According to DFT-r2SCAN, HfPt12Sn3 (P4/mmm, tetragonal) has an EFG asymmetry parameter η at the Hf site of 0.00.

At the DFT-r2SCAN level, Hf3Ir2In3 (P-62m, hexagonal) shows an EFG asymmetry parameter η at the Hf site of 0.26, an In-site V_zz of -8.67 ×10²¹ V/m² and an EFG asymmetry parameter η at the In site of 0.24.

At the DFT-r2SCAN level, BaSr2 (I4/mmm) shows an EFG asymmetry parameter η at the Ba site of 0.00 and an EFG asymmetry parameter η at the Sr site of 0.00.

According to DFT-r2SCAN, SrCa2Ga6 (P6/mmm) has an EFG asymmetry parameter η at the Ga site of 0.37, a Ga quadrupolar coupling constant C_Q (absolute value) of 19.6 MHz and a maximum gallium nuclear quadrupole resonance (NQR) frequency of 10.0 MHz.

At the DFT-r2SCAN level, ScMgZr (P4/nmm, tetragonal) shows an EFG asymmetry parameter η at the Zr site of 0.00, a Zr quadrupolar coupling constant C_Q (absolute value) of 14.6 MHz and a maximum zirconium nuclear quadrupole resonance (NQR) frequency of 4.38 MHz.

According to DFT-r2SCAN, HfPd2Pt5 (Fmmm) has an EFG asymmetry parameter η at the Pd site of 0.75.

According to DFT-r2SCAN, HfPt4Zn2Ga (P4/mmm, tetragonal) has an EFG asymmetry parameter η at the Hf site of 0.00, a Ga-site V_zz of 1.67 ×10²¹ V/m² and an EFG asymmetry parameter η at the Ga site of 0.00.

According to DFT-r2SCAN, HfRhAuZn (I-4m2, tetragonal) has an EFG asymmetry parameter η at the Hf site of 0.00, a Rh-site V_zz of -5.95 ×10²¹ V/m² and an EFG asymmetry parameter η at the Rh site of 0.00.